In4AlGaAs4Sb2 (space group C2/m)
functional: DFT-PBEsol
theoretical density: 6.699 g/cm³
⟨d_NN⟩: 2.770 angstrom
a-axis lattice constant: 21.44 angstrom
lattice parameter b: 3.937 angstrom
lattice constant c: 6.804 angstrom
lattice parameter β (conventional cell): 108.4 deg

AlAu6Ge (space group #139)
functional: DFT-r2SCAN
theoretical density: 15.2 g/cm³

Mg2Mn3AlS8 (space group C2/m)
functional: DFT-r2SCAN
theoretical density: 3.07 g/cm³

Cl2Cs2GeI2 (space group #139)
functional: DFT-r2SCAN
theoretical density: 3.998 g/cm³
⟨d_NN⟩: 3.062 angstrom
a-axis lattice constant: 5.416 angstrom
lattice constant c: 18.78 angstrom
⟨d_NN⟩ (Ge site, 4-fold coordination): 2.708 angstrom

Au2Cs2Sn (space group #43)
functional: DFT-r2SCAN
theoretical density: 6.90 g/cm³
energy above the convex hull of competing phases: -19 meV per atom
cohesive energy of the solid: 2.70 eV atom⁻¹

Au2SrZr (space group #123)
functional: DFT-r2SCAN
theoretical density: 10.12 g/cm³
⟨d_NN⟩: 3.026 angstrom
a-axis lattice constant: 3.544 angstrom
lattice constant c: 7.485 angstrom
⟨d_NN⟩ (Au site, 5-fold coordination): 2.916 angstrom

GaIr2O6 (space group #113)
functional: DFT-r2SCAN
theoretical density: 9.76 g/cm³
energy above the convex hull of competing phases: -3 meV per atom
cohesive energy of the solid: 5.01 eV atom⁻¹
density of states at the Fermi level: 0.33 per eV per atom

Co7AgNi2 (space group P3m1)
functional: DFT-r2SCAN
theoretical density: 9.273 g/cm³
⟨d_NN⟩: 2.441 angstrom
a-axis lattice constant: 2.530 angstrom
lattice constant c: 20.61 angstrom
⟨d_NN⟩ (Ag site, 12-fold coordination): 2.668 angstrom

Co4Ge4Sc2Zr (space group #71)
functional: DFT-r2SCAN
theoretical density: 7.09 g/cm³

wurtzite MgSe (space group P63mc)
functional: r²SCAN+rVV10
theoretical density: 3.29 g/cm³
energy above the convex hull of competing phases: 19 meV per atom
cohesive energy of the solid: 3.71 eV atom⁻¹
experimental value: MgSe (phase not stated): density = 4.21 g/cm³, cohesive energy = 662 kJ/mol (heats of formation)

Sb2SrZn2 (space group #164)
functional: DFT-r2SCAN
theoretical density: 5.64 g/cm³
energy above the convex hull of competing phases: -41 meV per atom
cohesive energy of the solid: 2.57 eV atom⁻¹
density of states at the Fermi level: 0.01 per eV per atom

glassy silicon barium magnesium oxynitride (Ba/(Si+Ba+Mg) = 0.19, Mg/(Si+Ba+Mg) = 0.09, N/(N+O) = 0.59)
functional: r²SCAN+rVV10
remark: a learned potential made the glass
density (d): 3.470 g/cm³
E: 107.654 GPa
average cation coordination: 4.685
average bond length d_avg: 2.098 angstrom
ΔE_form: -1.897 eV atom⁻¹

Ba3In4Sn4 (space group Immm)
functional: DFT-r2SCAN
remark: elastically unstable
theoretical density: 6.18 g/cm³

glassy Ti0.56Zr0.44O2
functional: r²SCAN+rVV10
remark: a learned potential made the glass
mass per unit volume: 4.77 g/cm³

AsAuBa2 (space group #225)
functional: DFT-r2SCAN
theoretical density: 7.13 g/cm³
cohesive energy of the solid: 3.73 eV atom⁻¹

TlBi (space group P-6m2)
functional: r²SCAN+rVV10
theoretical density: 11.11 g/cm³
energy above the convex hull of competing phases: 25 meV per atom
cohesive energy of the solid: 2.45 eV atom⁻¹
density of states at the Fermi level: 0.47 per eV per atom

Al9C16Zr10 (space group #194)
functional: DFT-r2SCAN
theoretical density: 5.22 g/cm³
energy above the convex hull of competing phases: 0 meV per atom
cohesive energy of the solid: 6.74 eV atom⁻¹
density of states at the Fermi level: 0.08 per eV per atom

O3V2 (space group #12)
functional: DFT-r2SCAN
theoretical density: 5.207 g/cm³
⟨d_NN⟩: 1.897 angstrom
a-axis lattice constant: 10.88 angstrom
lattice parameter b: 2.746 angstrom
lattice constant c: 6.824 angstrom
lattice parameter β (conventional cell): 110.4 deg
experimental value: O3V2 (R-3c): density = 4.843 g/cm³ (295.2 K)

Ti3Nb2Fe4CuAs5 (space group I-4m2)
functional: DFT-r2SCAN
theoretical density: 7.30 g/cm³
energy above the convex hull of competing phases: 146 meV per atom
cohesive energy of the solid: 4.74 eV atom⁻¹

GaHMn4Ti3 (space group #123)
functional: DFT-r2SCAN
theoretical density: 6.04 g/cm³
cohesive energy of the solid: 3.81 eV atom⁻¹
density of states at the Fermi level: 0.50 per eV per atom

CoGe2Ni2 (space group #12)
functional: DFT-r2SCAN
theoretical density: 8.35 g/cm³
energy above the convex hull of competing phases: 22 meV per atom
cohesive energy of the solid: 4.55 eV atom⁻¹
density of states at the Fermi level: 0.40 per eV per atom

Ge3Mg2O8 (space group #186)
functional: DFT-r2SCAN
theoretical density: 4.91 g/cm³
energy above the convex hull of competing phases: 55 meV per atom
cohesive energy of the solid: 5.08 eV atom⁻¹

Hf2SnSb3 (space group P-4m2)
functional: r²SCAN+rVV10
theoretical density: 9.89 g/cm³
energy above the convex hull of competing phases: 24 meV per atom
cohesive energy of the solid: 4.65 eV atom⁻¹
density of states at the Fermi level: 0.30 per eV per atom

Ni2O4Zn (space group #88)
functional: r²SCAN+U
theoretical density: 5.95 g/cm³
energy above the convex hull of competing phases: -20 meV per atom